compound, symmetry, functional, result
HfAu3, Pmmn, DFT-PBE, cell volume (8 atoms) 146.8 Å³
Cu, Fm-3m, revPBE, unit cell volume 49.26 Å³; number of atoms in the cell 4; volume per atom 12.31 Å³
AgCu2Al2, P4/mbm, EAM (force field), cell volume V 155.4 Å³; number of atoms in the cell 10
cubic strontium stannate, -, rigid-ion Morse (force field), unit cell volume (Z = 1) 67.32 Å³; volume per atom 13.46 Å³